Computed values

| Formula | Symmetry | Functional | Result |
|---|---|---|---|
| SrRuSi2 | P21/m | r2SCAN with the coupling to phonons | linear specific heat coefficient γel (r2SCAN, incl. any SOC correction) 4.72 mJ/(mol K²) |
| In4Te3S2 | C2/m, #12 | Eliashberg theory (on r2SCAN's linear response, with PBEsol's spin-orbit correction) | linear specific heat coefficient γel (r2SCAN, incl. any SOC correction) 6.94 mJ/(mol K²); anisotropic Migdal–Eliashberg critical temperature Tc (r²SCAN, SOC-corrected where applicable) 0.6 K; electron-phonon coupling constant 0.48; superconducting transition temperature from isotropic Eliashberg theory 0.5 K; defect-free London length λL calculated with r2SCAN, including the spin-orbit correction if any 70 nm; ξ_clean (r²SCAN, incl. spin-orbit coupling correction, if any) 1301 nm |
| Ti3InC4 | Pm-3m, #221 | r2SCAN with the coupling to phonons | linear specific heat coefficient γel (r2SCAN, incl. any SOC correction) 6.51 mJ/(mol K²) |
| Sc4SiSe3 | I4/mmm, #139 | r2SCAN with the coupling to phonons | linear specific heat coefficient γel (r2SCAN, incl. any SOC correction) 9.88 mJ/(mol K²) |